Calculated properties

Task: estimate the r2SCAN result for TiFeGa2 (P4/mmm).
Answer: titanium electric field gradient (Vzz) 2.14 ×10²¹ V/m², Ti quadrupolar asymmetry parameter ηQ 0.00, Ti NQCC (absolute value) 12.8 MHz, highest ν_NQR(Ti) 2.74 MHz, iron electric field gradient (Vzz) 2.25 ×10²¹ V/m² and Fe quadrupolar asymmetry parameter ηQ 0.00

Q: What does r2SCAN give for Al3PdGd3Ge2 (P-62m, hexagonal)?
A: The germanium electric field gradient (Vzz) is -11.5 ×10²¹ V/m², the Ge quadrupolar asymmetry parameter ηQ is 0.02, the Ge NQCC (absolute value) is 54.3 MHz and the highest ν_NQR(Ge) is 9.05 MHz.

Q: What does r2SCAN give for SnAsO4F (Pnma, orthorhombic)?
A: The fluorine electric field gradient (Vzz) is 14.4 ×10²¹ V/m² and the F quadrupolar asymmetry parameter ηQ is 0.21.

Q: What does r2SCAN give for InFeCu2S4 (I-42m, tetragonal)?
A: The indium electric field gradient (Vzz) is 1.76 ×10²¹ V/m², the In quadrupolar asymmetry parameter ηQ is 0.04, the In NQCC (absolute value) is 32.8 MHz, the highest ν_NQR(In) is 5.47 MHz, the sulfur electric field gradient (Vzz) is 5.43 ×10²¹ V/m² and the S quadrupolar asymmetry parameter ηQ is 0.18.

Task: estimate the r2SCAN result for Pt3Ir3Zr2 (Pmmm, orthorhombic).
Answer: zirconium electric field gradient (Vzz) 0.86 ×10²¹ V/m², Zr quadrupolar asymmetry parameter ηQ 0.84, Zr NQCC (absolute value) 3.66 MHz and highest ν_NQR(Zr) 0.994 MHz

Task: estimate the r2SCAN result for Al4PdSi (R-3m, rhombohedral).
Answer: palladium electric field gradient (Vzz) 1.58 ×10²¹ V/m², Pd quadrupolar asymmetry parameter ηQ 0.00, Pd NQCC (absolute value) 25.2 MHz, highest ν_NQR(Pd) 7.55 MHz, silicon electric field gradient (Vzz) -1.86 ×10²¹ V/m² and Si quadrupolar asymmetry parameter ηQ 0.00

Task: estimate the r2SCAN result for PtLiRb3O4 (C2/c, monoclinic).
Answer: lithium electric field gradient (Vzz) -0.151 ×10²¹ V/m², Li quadrupolar asymmetry parameter ηQ 0.19, Li NQCC (absolute value) 0.146 MHz and highest ν_NQR(Li) 0.074 MHz

Task: estimate the r2SCAN result for RhAu2Zn (P4/mmm).
Answer: rhodium electric field gradient (Vzz) -2.73 ×10²¹ V/m², Rh quadrupolar asymmetry parameter ηQ 0.00, zinc electric field gradient (Vzz) 2.61 ×10²¹ V/m², Zn quadrupolar asymmetry parameter ηQ 0.00, Zn NQCC (absolute value) 7.69 MHz and highest ν_NQR(Zn) 2.31 MHz

Q: What does r2SCAN give for In5Fe2Zr4 (P2/m, monoclinic)?
A: The iron electric field gradient (Vzz) is -3.53 ×10²¹ V/m² and the Fe quadrupolar asymmetry parameter ηQ is 0.23.

Task: estimate the r2SCAN result for AlIr2NbLa (I-4m2, tetragonal).
Answer: lanthanum electric field gradient (Vzz) 12.3 ×10²¹ V/m², La quadrupolar asymmetry parameter ηQ 0.00, La NQCC (absolute value) 61.3 MHz, highest ν_NQR(La) 13.1 MHz, niobium electric field gradient (Vzz) 4.59 ×10²¹ V/m² and Nb quadrupolar asymmetry parameter ηQ 0.00

Task: estimate the r2SCAN result for CrYOTe2 (C2/m, monoclinic).
Answer: yttrium electric field gradient (Vzz) 10.5 ×10²¹ V/m², Y quadrupolar asymmetry parameter ηQ 0.29, oxygen electric field gradient (Vzz) 3.14 ×10²¹ V/m², O quadrupolar asymmetry parameter ηQ 0.29, O NQCC (absolute value) 1.94 MHz and highest ν_NQR(O) 0.574 MHz

Task: estimate the r2SCAN result for Sn3IrRu2Mg3 (P-62m, hexagonal).
Answer: magnesium electric field gradient (Vzz) -1.52 ×10²¹ V/m², Mg quadrupolar asymmetry parameter ηQ 0.12, Mg NQCC (absolute value) 7.32 MHz, highest ν_NQR(Mg) 2.19 MHz, ruthenium electric field gradient (Vzz) 4.36 ×10²¹ V/m² and Ru quadrupolar asymmetry parameter ηQ 0.00

Task: estimate the r2SCAN result for Pt3Fe (C2/m, monoclinic).
Answer: iron electric field gradient (Vzz) 3.74 ×10²¹ V/m² and Fe quadrupolar asymmetry parameter ηQ 0.67

Task: estimate the r2SCAN result for CuPd5P (P4/mmm, tetragonal).
Answer: copper electric field gradient (Vzz) 0.73 ×10²¹ V/m², Cu quadrupolar asymmetry parameter ηQ 0.00, Cu NQCC (absolute value) 3.88 MHz, highest ν_NQR(Cu) 1.94 MHz, phosphorus electric field gradient (Vzz) 0.65 ×10²¹ V/m² and P quadrupolar asymmetry parameter ηQ 0.00

Q: What does r2SCAN give for V3LaO9 (P2_1/m, monoclinic)?
A: The lanthanum electric field gradient (Vzz) is -7.22 ×10²¹ V/m², the La quadrupolar asymmetry parameter ηQ is 0.02, the La NQCC (absolute value) is 36.0 MHz and the highest ν_NQR(La) is 7.71 MHz.

Q: What does r2SCAN give for RuMo3V2 (I4_1/amd, tetragonal)?
A: The vanadium electric field gradient (Vzz) is 0.20 ×10²¹ V/m², the V quadrupolar asymmetry parameter ηQ is 0.71, the V NQCC (absolute value) is 0.257 MHz, the highest ν_NQR(V) is 0.052 MHz, the ruthenium electric field gradient (Vzz) is 3.00 ×10²¹ V/m² and the Ru quadrupolar asymmetry parameter ηQ is 0.00.

Q: What does r2SCAN+U give for CrB2F8 (C2/c, monoclinic)?
A: The chromium electric field gradient (Vzz) is -7.51 ×10²¹ V/m², the Cr quadrupolar asymmetry parameter ηQ is 0.17, the Cr NQCC (absolute value) is 27.2 MHz, the highest ν_NQR(Cr) is 13.7 MHz, the boron electric field gradient (Vzz) is -0.75 ×10²¹ V/m² and the B quadrupolar asymmetry parameter ηQ is 0.70.

Task: estimate the r2SCAN+rVV10 result for SnPtF6 (C2/m, monoclinic).
Answer: tin electric field gradient (Vzz) -22.1 ×10²¹ V/m² and Sn quadrupolar asymmetry parameter ηQ 0.06

Task: estimate the r2SCAN result for Zr2IrSi2 (P4/mbm).
Answer: zirconium electric field gradient (Vzz) -4.26 ×10²¹ V/m², Zr quadrupolar asymmetry parameter ηQ 0.62, Zr NQCC (absolute value) 18.1 MHz, highest ν_NQR(Zr) 5.11 MHz and Si quadrupolar asymmetry parameter ηQ 0.05

Q: What does r2SCAN give for OsAlBaO6 (P312, trigonal)?
A: The barium electric field gradient (Vzz) is -4.30 ×10²¹ V/m², the Ba quadrupolar asymmetry parameter ηQ is 0.03, the Ba NQCC (absolute value) is 24.6 MHz, the highest ν_NQR(Ba) is 12.3 MHz and the aluminum electric field gradient (Vzz) is -0.27 ×10²¹ V/m².

Task: estimate the r2SCAN result for ZrCrAgS4 (Imma, orthorhombic).
Answer: zirconium electric field gradient (Vzz) -3.99 ×10²¹ V/m², Zr quadrupolar asymmetry parameter ηQ 0.55, Zr NQCC (absolute value) 17.0 MHz and highest ν_NQR(Zr) 4.84 MHz

Task: estimate the r2SCAN result for AgCu7 (C2/m, monoclinic).
Answer: silver electric field gradient (Vzz) 0.83 ×10²¹ V/m² and Ag quadrupolar asymmetry parameter ηQ 0.62

Task: estimate the r2SCAN result for Sn6LaCa (P4/mmm, tetragonal).
Answer: calcium electric field gradient (Vzz) -0.02 ×10²¹ V/m², lanthanum electric field gradient (Vzz) 0.75 ×10²¹ V/m², La quadrupolar asymmetry parameter ηQ 0.00, La NQCC (absolute value) 3.73 MHz and highest ν_NQR(La) 0.799 MHz

Q: What does r2SCAN give for SnNiEr (Pnma, orthorhombic)?
A: The nickel electric field gradient (Vzz) is 2.11 ×10²¹ V/m², the Ni quadrupolar asymmetry parameter ηQ is 0.89, the Ni NQCC (absolute value) is 8.26 MHz, the highest ν_NQR(Ni) is 4.64 MHz, the tin electric field gradient (Vzz) is 10.6 ×10²¹ V/m² and the Sn quadrupolar asymmetry parameter ηQ is 0.08.

Q: What does r2SCAN give for CuNi5B2 (Immm, orthorhombic)?
A: The copper electric field gradient (Vzz) is 2.83 ×10²¹ V/m², the Cu quadrupolar asymmetry parameter ηQ is 0.79, the Cu NQCC (absolute value) is 15.0 MHz, the highest ν_NQR(Cu) is 8.26 MHz, the boron electric field gradient (Vzz) is 0.15 ×10²¹ V/m² and the B quadrupolar asymmetry parameter ηQ is 0.86.

Q: What does r2SCAN give for Ag7Pd2Sr3 (R-3m, rhombohedral)?
A: The palladium electric field gradient (Vzz) is -4.44 ×10²¹ V/m², the Pd quadrupolar asymmetry parameter ηQ is 0.00, the Pd NQCC (absolute value) is 70.9 MHz and the highest ν_NQR(Pd) is 21.3 MHz.

Task: estimate the r2SCAN+rVV10 result for PaAgCsTe4 (P2_1/m, monoclinic).
Answer: cesium electric field gradient (Vzz) 2.98 ×10²¹ V/m², Cs quadrupolar asymmetry parameter ηQ 0.54, Cs NQCC (absolute value) 0.247 MHz, highest ν_NQR(Cs) 0.051 MHz, silver electric field gradient (Vzz) -7.25 ×10²¹ V/m² and Ag quadrupolar asymmetry parameter ηQ 0.72

Task: estimate the r2SCAN result for Sn3Zr5Ge (P6_3/mcm, hexagonal).
Answer: tin electric field gradient (Vzz) -10.0 ×10²¹ V/m², Sn quadrupolar asymmetry parameter ηQ 0.80, germanium electric field gradient (Vzz) 10.5 ×10²¹ V/m², Ge quadrupolar asymmetry parameter ηQ 0.00, Ge NQCC (absolute value) 49.8 MHz and highest ν_NQR(Ge) 8.30 MHz

Task: estimate the r2SCAN result for SnZrO4 (I4_1/a, tetragonal).
Answer: zirconium electric field gradient (Vzz) 2.91 ×10²¹ V/m², Zr quadrupolar asymmetry parameter ηQ 0.00, Zr NQCC (absolute value) 12.4 MHz, highest ν_NQR(Zr) 3.71 MHz, tin electric field gradient (Vzz) 11.4 ×10²¹ V/m² and Sn quadrupolar asymmetry parameter ηQ 0.00

Task: estimate the r2SCAN result for Al2CdTeO6 (C2/c, monoclinic).
Answer: cadmium electric field gradient (Vzz) 7.33 ×10²¹ V/m², Cd quadrupolar asymmetry parameter ηQ 0.29, aluminum electric field gradient (Vzz) -2.33 ×10²¹ V/m², Al quadrupolar asymmetry parameter ηQ 0.93, Al NQCC (absolute value) 8.26 MHz and highest ν_NQR(Al) 2.21 MHz

Task: estimate the r2SCAN+rVV10 result for TcPbLi2Cl8 (P-1, triclinic).
Answer: technetium electric field gradient (Vzz) 6.88 ×10²¹ V/m², Tc quadrupolar asymmetry parameter ηQ 0.53, Tc NQCC (absolute value) 21.5 MHz and highest ν_NQR(Tc) 3.50 MHz

Q: What does r2SCAN give for MnNi2Se4 (C2/m, monoclinic)?
A: The nickel electric field gradient (Vzz) is -1.34 ×10²¹ V/m², the Ni quadrupolar asymmetry parameter ηQ is 0.28, the Ni NQCC (absolute value) is 5.23 MHz, the highest ν_NQR(Ni) is 2.65 MHz, the manganese electric field gradient (Vzz) is -1.27 ×10²¹ V/m² and the Mn quadrupolar asymmetry parameter ηQ is 0.22.